Al9 Ca2 Pd3 (Cmcm, orthorhombic) | DFT (r2SCAN) | plasma frequency 3.14 eV | rms band velocity at the Fermi level 6.15 ×10⁵ m/s | ρ0λ product 32.4 ×10⁻¹⁶ Ω m² | lowest Drude plasma frequency 2.19 eV | maximum Drude plasma frequency 3.56 eV | resistivity scaling figure of merit ρλ for the best axis 25.5 ×10⁻¹⁶ Ω m²
Sr2Au3Ga5 (Ibam) | DFT (r2SCAN) | plasma frequency 4.30 eV | rms band velocity at the Fermi level 6.18 ×10⁵ m/s | ρ0λ product 17.6 ×10⁻¹⁶ Ω m² | lowest Drude plasma frequency 4.09 eV | maximum Drude plasma frequency 4.53 eV | resistivity scaling figure of merit ρλ for the best axis 15.0 ×10⁻¹⁶ Ω m²
Pt2 Ta1 (Cmcm, orthorhombic) | DFT (r2SCAN) | plasma frequency 4.34 eV | rms band velocity at the Fermi level 5.74 ×10⁵ m/s | ρ0λ product 15.9 ×10⁻¹⁶ Ω m² | lowest Drude plasma frequency 3.89 eV | maximum Drude plasma frequency 4.66 eV | resistivity scaling figure of merit ρλ for the best axis 13.9 ×10⁻¹⁶ Ω m²
PuB6 (plutonium hexaboride) (Pm-3m, cubic) | DFT (r2SCAN) | plasma frequency 1.24 eV | rms band velocity at the Fermi level 1.12 ×10⁵ m/s | ρ0λ product 46.5 ×10⁻¹⁶ Ω m²
Cu6 Fe1 S8 Sn1 (F-43m, cubic) | DFT (r2SCAN) | plasma frequency 2.35 eV | rms band velocity at the Fermi level 2.73 ×10⁵ m/s | ρ0λ product 29.0 ×10⁻¹⁶ Ω m² | current spin polarization 96 %
Ni2Ir (C2/m) | DFT (r2SCAN) | plasma frequency 4.48 eV | rms band velocity at the Fermi level 2.94 ×10⁵ m/s | ρ0λ product 8.64 ×10⁻¹⁶ Ω m² | lowest Drude plasma frequency 3.43 eV | maximum Drude plasma frequency 5.75 eV | resistivity scaling figure of merit ρλ for the best axis 5.55 ×10⁻¹⁶ Ω m²
SrY3S4 (Cmmm) | DFT (r2SCAN) | plasma frequency 4.91 eV | rms band velocity at the Fermi level 7.38 ×10⁵ m/s | ρ0λ product 15.9 ×10⁻¹⁶ Ω m² | lowest Drude plasma frequency 4.77 eV | maximum Drude plasma frequency 5.11 eV | resistivity scaling figure of merit ρλ for the best axis 15.0 ×10⁻¹⁶ Ω m²
Ag8 Mg3 (C2/m, monoclinic) | DFT (r2SCAN) | plasma frequency 7.90 eV | rms band velocity at the Fermi level 12.3 ×10⁵ m/s | ρ0λ product 9.96 ×10⁻¹⁶ Ω m² | lowest Drude plasma frequency 7.35 eV | maximum Drude plasma frequency 8.57 eV | resistivity scaling figure of merit ρλ for the best axis 8.65 ×10⁻¹⁶ Ω m²
ZnInGa6 (P4/mmm) | DFT (r2SCAN) | plasma frequency 10.11 eV | rms band velocity at the Fermi level 14.1 ×10⁵ m/s | ρ0λ product 7.25 ×10⁻¹⁶ Ω m² | lowest Drude plasma frequency 9.63 eV | maximum Drude plasma frequency 10.34 eV | resistivity scaling figure of merit ρλ for the best axis 6.91 ×10⁻¹⁶ Ω m²
Au1 Mg6 Sn2 (Immm, orthorhombic) | DFT (r2SCAN) | plasma frequency 4.45 eV | rms band velocity at the Fermi level 6.82 ×10⁵ m/s | ρ0λ product 18.0 ×10⁻¹⁶ Ω m² | lowest Drude plasma frequency 4.16 eV | maximum Drude plasma frequency 4.69 eV | resistivity scaling figure of merit ρλ for the best axis 16.4 ×10⁻¹⁶ Ω m²
VMn4Co10Ge5 (R-3m) | DFT (r2SCAN) | plasma frequency 3.00 eV | rms band velocity at the Fermi level 3.97 ×10⁵ m/s | ρ0λ product 23.0 ×10⁻¹⁶ Ω m² | lowest Drude plasma frequency 1.79 eV | maximum Drude plasma frequency 3.44 eV | resistivity scaling figure of merit ρλ for the best axis 17.7 ×10⁻¹⁶ Ω m²
Ag3 Al1 Y1 (P21/m, monoclinic) | DFT (r2SCAN) | plasma frequency 4.01 eV | rms band velocity at the Fermi level 5.63 ×10⁵ m/s | ρ0λ product 18.3 ×10⁻¹⁶ Ω m² | lowest Drude plasma frequency 3.05 eV | maximum Drude plasma frequency 4.70 eV | resistivity scaling figure of merit ρλ for the best axis 14.2 ×10⁻¹⁶ Ω m²
ScNbCr4 (F-43m) | DFT (r2SCAN) | plasma frequency 2.00 eV | rms band velocity at the Fermi level 2.47 ×10⁵ m/s | ρ0λ product 32.1 ×10⁻¹⁶ Ω m²
CaRuSn4 (I4/mcm) | DFT (r2SCAN) | plasma frequency 1.98 eV | rms band velocity at the Fermi level 3.34 ×10⁵ m/s | ρ0λ product 50.4 ×10⁻¹⁶ Ω m² | lowest Drude plasma frequency 1.62 eV | maximum Drude plasma frequency 2.53 eV | resistivity scaling figure of merit ρλ for the best axis 35.3 ×10⁻¹⁶ Ω m²
Ge1 Hf1 Te1 (P4/nmm, tetragonal) | r²SCAN+rVV10 | plasma frequency 3.62 eV | rms band velocity at the Fermi level 7.87 ×10⁵ m/s | ρ0λ product 31.6 ×10⁻¹⁶ Ω m² | lowest Drude plasma frequency 1.26 eV | maximum Drude plasma frequency 4.34 eV | resistivity scaling figure of merit ρλ for the best axis 22.6 ×10⁻¹⁶ Ω m²
Mg1 Rh3 Sc2 (P-3m1, trigonal) | DFT (r2SCAN) | plasma frequency 4.99 eV | rms band velocity at the Fermi level 7.65 ×10⁵ m/s | ρ0λ product 15.7 ×10⁻¹⁶ Ω m² | lowest Drude plasma frequency 4.92 eV | maximum Drude plasma frequency 5.02 eV | resistivity scaling figure of merit ρλ for the best axis 15.5 ×10⁻¹⁶ Ω m²